Simulation summary

Task: estimate the phonons at Γ and the response to a field (r2SCAN) result for Rb4ZnGa12Sb4P6 [I-43m] (temperature: 600, bands: hse06, carriers: electrons, doping: 19).
Answer: static dielectric constant used in AMSET 17.1 and effective phonon energy for polar optical scattering 19 meV

Task: estimate the phonons at Γ and the response to a field (r2SCAN+rVV10) result for CdI2-type SnSe2 (temperature: 300, bands: hse06, carriers: electrons, doping: 19).
Answer: static dielectric constant used in AMSET 16.6 and effective phonon energy for polar optical scattering 27 meV